{"compound": "AuMg2PtSr", "space_group": "I4mm", "method": "r²SCAN", "bulk resistivity times mean free path along the axis where the product is largest [×10⁻¹⁶ Ω m²]": 17.2}
{"compound": "ordered Hf0.2Zr0.8C", "space_group": "I4/mmm", "method": "r²SCAN", "bulk resistivity times mean free path along the axis where the product is largest [×10⁻¹⁶ Ω m²]": 36.1}
{"compound": "Ga3Rh", "space_group": "Cmcm", "method": "r²SCAN", "bulk resistivity times mean free path along the axis where the product is largest [×10⁻¹⁶ Ω m²]": 21.7}
{"compound": "AuBaMg11", "space_group": "C2/m", "method": "r²SCAN", "bulk resistivity times mean free path along the axis where the product is largest [×10⁻¹⁶ Ω m²]": 20.7}
{"compound": "PuSi2", "space_group": "P6/mmm", "method": "r²SCAN", "bulk resistivity times mean free path along the axis where the product is largest [×10⁻¹⁶ Ω m²]": 48.1}
{"compound": "Gd3Pt2Si4", "space_group": "C2/m", "method": "r²SCAN", "bulk resistivity times mean free path along the axis where the product is largest [×10⁻¹⁶ Ω m²]": 44.7}
{"compound": "Cr3SiW2", "space_group": "R-3m", "method": "r²SCAN", "bulk resistivity times mean free path along the axis where the product is largest [×10⁻¹⁶ Ω m²]": 14.2, "current spin polarization [%]": 0.0}
{"compound": "Au4Ga2ScTi", "space_group": "P4/mmm", "method": "r²SCAN", "bulk resistivity times mean free path along the axis where the product is largest [×10⁻¹⁶ Ω m²]": 16.2}
{"compound": "MoTi2", "space_group": "C2/m", "method": "r²SCAN", "bulk resistivity times mean free path along the axis where the product is largest [×10⁻¹⁶ Ω m²]": 13.3}
{"compound": "CaNb2Rh3", "space_group": "P4/mmm", "method": "r²SCAN", "bulk resistivity times mean free path along the axis where the product is largest [×10⁻¹⁶ Ω m²]": 35.5}
{"compound": "B2InRh5Y2", "space_group": "P4/mbm", "method": "r²SCAN", "bulk resistivity times mean free path along the axis where the product is largest [×10⁻¹⁶ Ω m²]": 35.8}
{"compound": "AsOPdV", "space_group": "P4/nmm", "method": "r²SCAN", "bulk resistivity times mean free path along the axis where the product is largest [×10⁻¹⁶ Ω m²]": 66.0}
{"compound": "HfZn12", "space_group": "I4/mmm", "method": "r²SCAN", "bulk resistivity times mean free path along the axis where the product is largest [×10⁻¹⁶ Ω m²]": 17.9}
{"compound": "CS3Zr3", "space_group": "P2_1/m", "method": "r²SCAN", "bulk resistivity times mean free path along the axis where the product is largest [×10⁻¹⁶ Ω m²]": 171}
{"compound": "Mg2Pd5ZnSi2", "space_group": "P4/mbm", "method": "r²SCAN", "bulk resistivity times mean free path along the axis where the product is largest [×10⁻¹⁶ Ω m²]": 18.4}
{"compound": "AuLa4Ni3", "space_group": "Pmm2", "method": "r²SCAN", "bulk resistivity times mean free path along the axis where the product is largest [×10⁻¹⁶ Ω m²]": 19.2}
{"compound": "La6SbP2Te3", "space_group": "C2/m", "method": "r2SCAN+rVV10", "bulk resistivity times mean free path along the axis where the product is largest [×10⁻¹⁶ Ω m²]": 50.5}
{"compound": "RhY3", "space_group": "Pnma", "method": "r²SCAN", "bulk resistivity times mean free path along the axis where the product is largest [×10⁻¹⁶ Ω m²]": 33.4, "current spin polarization [%]": 0.0}
{"compound": "Al12FeMn", "space_group": "Amm2", "method": "r²SCAN", "bulk resistivity times mean free path along the axis where the product is largest [×10⁻¹⁶ Ω m²]": 58.4}
{"compound": "AgCa3Ga3Ge2", "space_group": "P-62m", "method": "r²SCAN", "bulk resistivity times mean free path along the axis where the product is largest [×10⁻¹⁶ Ω m²]": 36.9}
{"compound": "ordered Cu3Ge0.75Si0.25", "space_group": "P4/mmm", "method": "r²SCAN", "bulk resistivity times mean free path along the axis where the product is largest [×10⁻¹⁶ Ω m²]": 8.47}
{"compound": "ErZn2", "space_group": "Imma", "method": "r²SCAN", "bulk resistivity times mean free path along the axis where the product is largest [×10⁻¹⁶ Ω m²]": 19.2}
{"compound": "LaPt4Zn", "space_group": "P-6m2", "method": "r²SCAN", "bulk resistivity times mean free path along the axis where the product is largest [×10⁻¹⁶ Ω m²]": 18.0}
{"compound": "SrAl5", "space_group": "P6/mmm", "method": "r²SCAN", "bulk resistivity times mean free path along the axis where the product is largest [×10⁻¹⁶ Ω m²]": 14.0}
{"compound": "InRu6Ta5", "space_group": "P2/m", "method": "r²SCAN", "bulk resistivity times mean free path along the axis where the product is largest [×10⁻¹⁶ Ω m²]": 24.2}
{"compound": "HfNiRuZn", "space_group": "Pmmm", "method": "r²SCAN", "bulk resistivity times mean free path along the axis where the product is largest [×10⁻¹⁶ Ω m²]": 37.6}
{"compound": "Al2Cu5Zn2", "space_group": "C2/m", "method": "r²SCAN", "bulk resistivity times mean free path along the axis where the product is largest [×10⁻¹⁶ Ω m²]": 12.5}
{"compound": "MnMoP", "space_group": "Pnma", "method": "r²SCAN", "bulk resistivity times mean free path along the axis where the product is largest [×10⁻¹⁶ Ω m²]": 33.4}
{"compound": "As4Cu3La2Pd", "space_group": "P-4m2", "method": "r²SCAN", "bulk resistivity times mean free path along the axis where the product is largest [×10⁻¹⁶ Ω m²]": 58.1}
{"compound": "Sr2Cu3InGe4", "space_group": "P-4m2", "method": "r²SCAN", "bulk resistivity times mean free path along the axis where the product is largest [×10⁻¹⁶ Ω m²]": 40.0}
{"compound": "CoPtSi4", "space_group": "R-3m", "method": "r²SCAN", "bulk resistivity times mean free path along the axis where the product is largest [×10⁻¹⁶ Ω m²]": 25.0}
{"compound": "Sc5BeAl4", "space_group": "P4/mmm", "method": "r²SCAN", "bulk resistivity times mean free path along the axis where the product is largest [×10⁻¹⁶ Ω m²]": 31.1}